Formula, Theory, Remark, Result
Y6WO12(10-11) (R-3) with a Pt(111) (Fm-3m) overlayer, r2SCAN+rVV10 with HSE06 band edges, this method failed a lab check: a barrier's change between two metals on one substrate, Schottky barrier to the conduction band 1.58 eV; Schottky barrier to the valence band 2.84 eV
YTaO4(010) (P2/c) with a Cu(111) (Fm-3m) overlayer, r2SCAN+rVV10 with HSE06 band edges, this method failed a lab check: a barrier's change between two metals on one substrate, Schottky barrier to the conduction band 1.03 eV; Schottky barrier to the valence band 4.60 eV
CaF2(110) (Fm-3m) with an Ir2Si(001) (Pnma) overlayer, r2SCAN+rVV10 with HSE06 band edges, this method failed a lab check: a barrier's change between two metals on one substrate, Schottky barrier to the conduction band 4.16 eV; Schottky barrier to the valence band 5.33 eV
LaGe contact to ZnS(110), r2SCAN with HSE06 band edges, this method failed its lab check, Schottky barrier to the conduction band 0.82 eV; Schottky barrier to the valence band 2.54 eV
Gd2O3(110) (Ia-3) with an Er(0001) (P63/mmc) overlayer, r2SCAN+rVV10 with HSE06 band edges, this method failed a lab check: a barrier's change between two metals on one substrate; 4f levels left out, Schottky barrier to the conduction band 0.81 eV; Schottky barrier to the valence band 4.58 eV
BaMgF4(010) (Cmc21) with a Mo2B(001) (I4/mcm) overlayer, r2SCAN+rVV10 with HSE06 band edges, this method failed a lab check: a barrier's change between two metals on one substrate, Schottky barrier to the conduction band 2.20 eV; Schottky barrier to the valence band 7.27 eV
HfGe2 on Ge(001), r2SCAN with HSE06 band edges, -, Schottky barrier to the conduction band 0.60 eV; Schottky barrier to the valence band 0.05 eV
InGaAs2(112) (P-4m2) [zincblende (110)] with a MnAl(001) (P4/mmm) overlayer, r2SCAN+rVV10 with HSE06 band edges, this method failed a lab check: a barrier's change between two metals on one substrate, Schottky barrier to the conduction band -0.10 eV; Schottky barrier to the valence band 0.66 eV
CdSe(10-10) (P63mc) with a Cr2AlC(0001) (P63/mmc) overlayer, r2SCAN+rVV10 with HSE06 band edges, this method failed a lab check: a barrier's change between two metals on one substrate, Schottky barrier to the conduction band 0.268 eV; Schottky barrier to the valence band 1.19 eV
KCl(110) (Fm-3m) with a NbTe2(20-1) (C2/m) overlayer, r2SCAN+rVV10 with HSE06 band edges, this method failed a lab check: a barrier's change between two metals on one substrate, Schottky barrier to the conduction band 4.24 eV; Schottky barrier to the valence band 2.36 eV
"YTaO4(010) (P2/c) with an Al(110) (Fm-3m) overlayer, fit 2", r2SCAN+rVV10 with HSE06 band edges, this method failed a lab check: a barrier's change between two metals on one substrate, Schottky barrier to the conduction band 0.365 eV; Schottky barrier to the valence band 5.27 eV
Cu(001) on YF3(001) (β-YF3 structure), r2SCAN+rVV10 with HSE06 band edges, -, Schottky barrier to the conduction band 4.09 eV
CuZn(110)/β-silicon nitride-structured Si3N4(10−10) stack, r2SCAN+rVV10 with HSE06 band edges, -, Schottky barrier to the conduction band 3.59 eV
CdZnTe2(100) (P-4m2) [zincblende (110)] with a ThTe(110) (Pm-3m) overlayer, r2SCAN+rVV10 with HSE06 band edges, this method failed a lab check: a barrier's change between two metals on one substrate, Schottky barrier to the conduction band 0.580 eV; Schottky barrier to the valence band 0.949 eV
VIr on Ge(111), r2SCAN with HSE06 band edges, this method failed its lab check, Schottky barrier to the conduction band 0.62 eV; Schottky barrier to the valence band 0.03 eV
TiNb3O6(10-11) (R-3) with an Au(111) (Fm-3m) overlayer, r2SCAN+rVV10 with HSE06 band edges, this method failed a lab check: a barrier's change between two metals on one substrate, Schottky barrier to the conduction band 0.971 eV; Schottky barrier to the valence band 0.377 eV
monolayer MoSSe (S side down) on Fe(110), r2SCAN+rVV10 with HSE06 band edges, "this method failed a lab check: a barrier's change between two contacts, against spectra", Schottky barrier to the conduction band 0.64 eV; Schottky barrier to the valence band 1.307 eV
Mo3Si contact to O-terminated diamond(001), r2SCAN with HSE06 band edges, this method failed its lab check, Schottky barrier to the conduction band 2.94 eV; Schottky barrier to the valence band 2.35 eV
Im-3m W(100) on P212121 BaGeO3(001), r2SCAN+rVV10 with HSE06 band edges, this method failed a lab check: a barrier's change between two metals on one substrate, Schottky barrier to the conduction band 0.605 eV; Schottky barrier to the valence band 4.90 eV
MoS2(0001) (P63/mmc) with a Pd3Sn(111) (Pm-3m) overlayer, r2SCAN+rVV10 with HSE06 band edges, this method failed a lab check: a barrier's change between two metals on one substrate, Schottky barrier to the conduction band 0.57 eV; Schottky barrier to the valence band 0.88 eV
ZnGa2O4(110) (Fd-3m) with a Hf5Al3N(10-10) (P63/mcm) overlayer, r2SCAN+rVV10 with HSE06 band edges, this method failed a lab check: a barrier's change between two metals on one substrate, Schottky barrier to the conduction band 0.09 eV; Schottky barrier to the valence band 4.33 eV
"AlSb(111)B (F-43m) with a HgIn(11-20) (R-3m) overlayer, fit 3", r2SCAN+rVV10 with HSE06 band edges, this method failed a lab check: a barrier's change between two metals on one substrate, Schottky barrier to the conduction band 1.21 eV; Schottky barrier to the valence band 0.339 eV
ZrNi3 contact to AlP(001), r2SCAN with HSE06 band edges, this method failed its lab check, Schottky barrier to the conduction band 0.52 eV; Schottky barrier to the valence band 1.73 eV
amorphous Ba0.7Sc0.3O1.15 on GaN, r2SCAN with hybrid band edges, a learned potential made the glass; this method failed a lab check: barrier for electrons, electron injection barrier 0.993 eV